First-principles data

RbCdF<sub>2</sub>Cl (#99) / HSE06+BSE / binding energy of the lowest direct exciton 0.967 eV / refractive index at 589 nm with excitons 1.693
anatase-type ZrO<sub>2</sub>, +2.4% biaxial strain in the (110) plane, other dimensions held / HSE06+BSE / binding energy of the lowest direct exciton 0.549 eV / energy of the lowest bright exciton 5.041 eV / refractive index at 589 nm with excitons 2.159 [experiment: unstrained ZrO2 (phase not stated): refractive index 2.14 (at 760 nm)]
palmierite-type Ba<sub>3</sub>Nb<sub>2</sub>O<sub>8</sub>, -2.4% biaxial strain in the (0001) plane / HSE06+BSE / binding energy of the lowest direct exciton 1.252 eV / energy of the lowest bright exciton 5.146 eV / refractive index at 589 nm with excitons 2.012
Sr2InTaO6 (C2/m) / HSE06+BSE / binding energy of the lowest direct exciton 0.872 eV / energy of the lowest bright exciton 5.075 eV / refractive index at 589 nm with excitons 2.094
Sr<sub>2</sub>HgO<sub>2</sub>Cl<sub>2</sub> (#12), -0.5% biaxial strain in the (001) plane / HSE06+BSE / binding energy of the lowest direct exciton 1.428 eV / energy of the lowest bright exciton 4.627 eV / refractive index at 589 nm with excitons 1.978
Be<sub>2</sub>F<sub>3</sub>I (#8), +1.5% uniaxial strain along [010] / HSE06+BSE / binding energy of the lowest direct exciton 1.522 eV / energy of the lowest bright exciton 4.716 eV / refractive index at 589 nm with excitons 1.653
CCl<sub>4</sub> (#15), at 8 GPa / HSE06+BSE / binding energy of the lowest direct exciton 1.528 eV / refractive index at 589 nm with excitons 1.994
KAgC<sub>2</sub> (#123) / HSE06+BSE / binding energy of the lowest direct exciton 0.899 eV / refractive index at 589 nm with excitons 2.207